{"formula": "UBi2O6", "sg": "#164", "xc": "HSE", "unit-cell volume [Å³]": 123.6, "number of atoms in the cell": 9}
{"formula": "Cs2NiO3", "sg": "#63", "xc": "r²SCAN", "cell volume V (24 atoms) [Å³]": 531.8}
{"formula": "NbCo2Si", "sg": "#225", "xc": "vdW-DF2", "unit-cell volume (16 atoms) [Å³]": 214.1}
{"formula": "Fe5Ni4", "sg": "C2/m", "xc": "r²SCAN", "volume of the unit cell [Å³]": 203.6, "number of atoms in the cell": 18}
{"formula": "Nb5B8O2", "sg": "#164", "xc": "r²SCAN", "volume of the conventional unit cell (15 atoms) [Å³]": 149.8}
{"formula": "W5Ge3", "sg": "P4mm", "xc": "r²SCAN", "unit cell volume [Å³]": 123.0, "number of atoms in the cell": 8}
{"formula": "Sc4HfCo5", "sg": "P4/mmm", "xc": "r²SCAN", "conventional cell volume [Å³]": 155.6, "number of formula units Z": 1}
{"formula": "GdIrSi3", "sg": "#107", "xc": "GGA-PBEsol", "cell volume V [Å³]": 169.3, "number of formula units Z": 2}